First-principles data

With RPBE, we obtain for BaCuB₂O₅ (space group C2) a conventional cell volume (18 atoms) of 259.4 Å³.
Calculations on BN (boron nitride) (space group Fm3̄m) with rVV10 yield a conventional cell volume of 44.33 Å³ and a number of atoms in the cell of 8.
With rev-vdW-DF2, we obtain for Zn₃In₂S₆ (space group P3m1) a unit cell volume of 238.8 Å³ and a number of formula units Z of 1.
With PET-MAD-S 1.6 (machine-learned potential), we obtain for Cd2STe (space group R3m) a cell volume (hexagonal axes) of 360.4 Å³ and a number of atoms in the cell of 12.
Calculations on WTe₄Cl (space group P1̄) with r²SCAN+rVV10 yield a volume of the unit cell (Z = 2) of 352.9 Å³.
Calculations on Cs₂TiS₃ (space group Cmcm) with r²SCAN yield a volume of the conventional unit cell of 755.8 Å³ and a number of formula units Z of 4.
With PET-MAD-S 1.6 (machine-learned potential), we obtain for In₅GaP₆ (space group C222) a volume of the unit cell of 593.5 Å³, a number of atoms in the cell of 24 and a volume per atom of 24.73 Å³.
With GGA-PBE, we obtain for UZr4N5 (space group I4/m) a cell volume (Z = 2) of 251.4 Å³ and a volume per atom of 12.57 Å³.
With GGA-PBE, we obtain for Pt₄AgLiIn₂ (space group P4/mmm) a cell volume V (Z = 1) of 132.9 Å³.
With r²SCAN+rVV10, we obtain for Na₂TiCl₆ (sodium hexachlorotitanate(IV)) (space group Fm3̄m) a cell volume V of 858.6 Å³ and a number of formula units Z of 4.
With GGA-PBEsol, we obtain for Ti₃Ni₃PtBi₄ (space group Cm) a unit cell volume (22 atoms) of 440.9 Å³ and a volume per atom of 20.04 Å³.
Calculations on Sn2HfSiO8 (space group C2/m) with GGA-PBEsol yield a unit cell volume (24 atoms) of 264.9 Å³.
With HSE06, we obtain for AuCuInGaSe₄ (space group I4̄) a unit-cell volume (16 atoms) of 395.1 Å³.
With GGA-PBEsol, we obtain for ordered Y₂Al₀.₅Ga₀.₅N₃ (space group R3) a unit-cell volume (hexagonal axes) of 541.1 Å³ and a number of atoms in the cell of 36.
With r²SCAN, we obtain for Ca₂NiAg (space group C2/m) a volume of the unit cell of 408.8 Å³ and a number of formula units Z of 4.
Calculations on ordered In₀.₅Al₀.₅P (space group I4̄2d) with r²SCAN+D3 yield a cell volume V (16 atoms) of 362.1 Å³.